Na2Zn2Si2O7 (space group #40) by r2SCAN => energy above hull 0.0 meV/atom, cohesive energy 5.05 eV/atom, density 3.59 g/cm³
rock-salt caesium fluoride by r2SCAN => energy above hull 0.0 meV/atom, cohesive energy 3.64 eV/atom, density 4.64 g/cm³; vs experiment: cohesive energy 3.56 eV per atom, density 4.64 g/cm³ (single crystal)